formula & space group & theory & remark & result \\
\hline
4H-SiC channel with an a-Al0.7Sc0.3O1.5 dielectric & - & r2SCAN & a learned potential made the glass & ρ (insulator) 3.10 g/cm^3; optical dielectric constant of the insulator 3.08 \\
Ni7CoSi2 & I4/mmm, no. 139 & MACE-MPA-0 (machine-learned potential) & not the ground state & K0 176 GPa \\
Ni6MoW & Pmm2, no. 25 & r2SCAN & metallic, and in good metals electrons carry most of the heat & B/G ratio 2.57; speed of sound (longitudinal) 5.95 km s⁻¹; transverse acoustic velocity 3.01 km s⁻¹; vm 3.37 km s⁻¹; Debye temperature (ΘD) 444 K; κph,min 1.3 W/mK \\
IrTa2B2 & Immm, no. 71 & r2SCAN & - & imaginary part of the interband dielectric function at 3 eV 14; imaginary part of the interband dielectric function at 5 eV 12 \\